DFT results

[DFT-r2SCAN] BrCs2I5Mn (#107): ΔHf = -1.3 eV/atom
[DFT-r2SCAN] Y-Sc-Zn compound YScZn6 (#123): main component Vzz of the EFG tensor at Y = -0.30 ×10²¹ V/m², asymmetry parameter η of the Y EFG tensor = 0.00, main component Vzz of the EFG tensor at Sc = 0.17 ×10²¹ V/m², asymmetry parameter η of the Sc EFG tensor = 0.00, absolute value of eQV_zz/h at the scandium nucleus = 0.897 MHz, highest ν_NQR(Sc) = 0.192 MHz
[DFT-r2SCAN] non-crystalline O0.6In0.4, Pd on the In site, EF = E_VBM, μ_Pd = E(fcc Pd), μ_In = E(tetragonal In), energies per atom, average over sites (remark: the same calculation in HSE06 failed its lab check; a learned potential made the glass; only 2 of 6 sites gave a value): defect formation energy (q = -3) = 10.13 eV
[DFT-r2SCAN] lanthanum palladium silicide LaPd2Si2 (#139): N_5d(EF) of La in states/(eV·La atom) = 0.61, N_4f(EF) of La in states/(eV·La atom) = 0.069, N_4d(EF) of Pd in states/(eV·Pd atom) = 0.32, N_3p(EF) of Si in states/(eV·Si atom) = 0.35
[r2SCAN+rVV10] non-crystalline La0.59Al0.22Ti0.11Nb0.08O1.635 (remark: a learned potential made the glass): cv (harmonic, 500 K) = 0.468 J/g·K, cv (harmonic, 600 K) = 0.482 J/g·K
[r2SCAN+rVV10 shifted to the HSE06 gap] NiPt3O8 (R-3m): computed E_onset − Eg = 0.08 eV, E_onset (direct absorption, α = 10/μm) = 2.30 eV, direct optical absorption coefficient α at λ = 589 nm = 2.5 per μm, ideal solar conversion efficiency of a 0.5 micron thick PV cell without phonon-assisted absorption = 22.5 %
[DFT-r2SCAN] MnCoRh2 (P4/mmm): reflectance dip wavelength = 400 nm, dip reflectance = 52 %
[DFT-r2SCAN] Ba-Ir-Cu-Al compound BaIrCuAl5 (#44): L* = 79, CIELAB red-green coordinate a* = 4, yellowness (b*) = 3, CIELAB chroma = 5
[DFT-r2SCAN] Sc-Co-Al compound ScCo2Al (#123): mean atomic volume = 13 Å³/atom
[DFT (LDA)] Y-Rh-Au compound YRhAu2 (#139) (remark: doubtful: it includes the strain energy of another functional's geometry): ΔHf = -0.7 eV/atom
[DFT-r2SCAN] LaTi2Sn (Cmcm): resistivity × MFP, worst axis = 60.4 ×10⁻¹⁶ Ω m², transport spin polarization = 18 %
[r2SCAN+rVV10 with HSE06 band edges] bilayer with HgI2 on top of PtSe2: conduction-band edge of HgI2 above that of PtSe2 = 0.220 eV
[DFT-r2SCAN] sodium strontium plutonium fluoride Na2SrPuF8 (#119): VB effective density of states at room temperature = 1.9e+21 per cm³, spacing between the uppermost valence band and the next one of like spin = 0.17 eV, energy separation between the spin-up and spin-down valence-band maxima = 1.78 eV
[DFT-r2SCAN] Hf2RhPt (Cmcm): average interband dielectric loss factor ε″ over the 800–2500 nm band = 28
[DFT-r2SCAN] Er-Pt compound Er3Pt4 (#148): Er 5d orbital occupancy per atom = 2.0, centroid of the occupied Er 5d PDOS (EF = 0) = -3.30 eV, Pt 5d orbital occupancy per atom = 9.0, centroid of the occupied Pt 5d PDOS (EF = 0) = -3.36 eV
[DFT-r2SCAN] V-Mo-Ru compound V3Mo3Ru (#11): shortest V–Ru distance = 2.59 angstrom, shortest V–Mo distance = 2.61 angstrom, shortest Mo–Ru distance = 2.62 angstrom
[DFT-PBEsol] indium gallium phosphide InGa5P6 (#156): lowest zone-center optical phonon frequency (negative if imaginary) = 42.71 1/cm
[DFT-r2SCAN] potassium samarium niobium oxide K3SmNb2O8 (#164) (remark: 4f levels left out): energy above the convex hull = 39 meV/atom, ρ_calc = 3.82 g/cm3
[rVV10] C12H14N4O2 (#14), under an applied pressure of 4.5 GPa: me* = 1.90 m_e
[r2SCAN+rVV10] GeAsSe (C2/m): B/G = 1.59, longitudinal acoustic velocity = 3.13 km s⁻¹, transverse speed of sound = 1.83 km s⁻¹, mean sound velocity vm = 2.03 km s⁻¹, Debye temperature (ΘD) = 207 K, minimum lattice thermal conductivity = 0.44 W/m·K
[DFT-r2SCAN] Mg-Rh-Al compound Mg2Rh2Al (#127): interband imaginary permittivity ε″ at 0.5 eV = 8.0, interband imaginary permittivity ε″ at 0.75 eV = 8.3, interband imaginary permittivity ε″ at 1 eV = 8.2, interband imaginary permittivity ε″ at 1.25 eV = 11, interband imaginary permittivity ε″ at 1.5 eV = 25, interband imaginary permittivity ε″ at 2 eV = 14
[DFT-HSE06] 3C-CSi (#216), vacancy–vacancy defect pair (V(C)–V(Si)) (remark: shallow levels aren't counted): highest stable charge state = 1 e, most negative thermodynamically stable charge state = -1 e
[r2SCAN+rVV10] TaP(101) [I41md]/CuGaO2(11-20) [R-3m] (remark: this method failed a lab check: work of separation): ideal work of separation (W_sep) = 1.98 J/m²
[r2SCAN+rVV10] C6H7O3F (P1): F 2p orbital occupancy per atom = 5.3, band center ε_2p − E_VBM of occupied F states = -5.04 eV